First-principles data

At the hybrid DFT (HSE06) level, ZnMgAgF6 (C2/c, No. 15) shows a maximum absolute local magnetic moment on Ag (atomic-sphere integration) of 0.66 Bohr magnetons.

At the DFT (r2SCAN) level, GaVNbC (P6_3mc, No. 186) shows a CIE L* of 76, a CIELAB a* (+ red, − green) of -1, a CIE 1976 b* coordinate of -3 and a chroma (C*ab) of 3.

At the hybrid DFT (HSE06) level, NpCs2B2O7 (C2/c, No. 15) shows a maximum absolute local magnetic moment on Np (atomic-sphere integration) of 0.85 Bohr magnetons.

According to DFT (PBEsol), SnPtSc (P-62c, No. 190) has a compression modulus of 132 GPa.

At the DFT (r2SCAN) level, Al2Ir2CoCrV2 (P-4m2, No. 115) shows a plasma frequency of 2.27 eV, a Fermi-surface rms average of vF of 2.58 ×10⁵ m/s, a bulk resistivity × electron mean free path of 26.3 ×10⁻¹⁶ Ω m², a smallest principal plasma frequency of 2.06 eV, a ħω_p (max) of 2.37 eV and a ρ × λ (best axis) of 23.7 ×10⁻¹⁶ Ω m².

At the r2SCAN+rVV10 level, MoW2S6 (P3m1, No. 156) shows a calculated logarithmic volume derivative of the minimum direct bandgap of -0.98 eV and a B of 36.4 GPa.

At the PET-MAD-S 1.6 (machine-learned potential) level, AlZn2PdBa (Imm2, No. 44) (at p = 2 GPa) shows a volume of 21 Å³/atom.

According to DFT (r2SCAN), alpha-ThSi2-type lanthanum digermanide (I4_1/amd, No. 141) has a n(La 5d) per atom summed over filled states of 2.1, a band center ε_5d − EF of occupied La states of -2.51 eV, a n(La 4f) per atom summed over filled states of 0.2, a band center ε_4f − EF of occupied La states of -1.61 eV, a n(Ge 4s) per atom summed over filled states of 1.4 and a band center ε_4s − EF of occupied Ge states of -8.65 eV.

At the hybrid DFT (HSE06) level, Cu at the Mo position (10-fold site) in Al4Mo (Cm, No. 8) (1 of 6 replaced) shows a density of states N(E) averaged over approximately EF ± 0.4 eV of 0.225 states/eV per atom.

According to DFT (r2SCAN), AlCu5La6 (Cmmm, No. 65) has a closest La–Cu contact distance of 3.02 Å and a closest La–Al contact distance of 3.24 Å.

According to r2SCAN+rVV10, YBi2Cu2O4Te2 (I4/mmm) has a shear elastic modulus of 39.5 GPa, a Young's modulus of 100 GPa, a Poisson ratio of 0.27, a mass per unit volume of 7.96 g/cc, a B of 67.5 GPa and an AU of 0.56.

According to PET-MAD-S 1.6 (machine-learned potential), Cu3AsSe3S (R3m) (at 1 GPa) has a lowest ω_opt(Γ) (< 0 if imaginary) of 67.76 cm^-1.